DFT results

According to PBE, CaB2 (No. 191) has a volume of the unit cell of 36.54 Å³ and a number of formula units Z of 1.

According to HSE12s, CuGePTe (No. 160) has a volume of the unit cell (hexagonal axes, Z = 3) of 276.8 Å³.

According to PET-OMat-S (machine-learned potential), Ru5RhCo10 (C222) has a volume of the unit cell of 378.0 Å³ and a number of atoms in the cell of 32.

At the rev-vdW-DF2 level, WGe2SiO8 (P3) shows a volume of the unit cell (12 atoms) of 241.3 Å³.

According to PBEsol, ordered Al0.5Ga1.5P0.5Sb0.5Bi (No. 8) has a volume of the unit cell of 442.5 Å³ and a number of atoms in the cell of 16.

At the r2SCAN+U level, Ra2FeWO6 (I4/mmm) shows a volume of the unit cell of 285.2 Å³ and a number of atoms in the cell of 20.

According to PBEsol, Sc2SSe2 (Immm) has a volume of the unit cell of 221.9 Å³, a number of atoms in the cell of 10 and a volume per atom of 22.19 Å³.

According to revTPSS, YNiAl (P-62m) has a volume of the unit cell of 159.8 Å³ and a number of formula units Z of 3.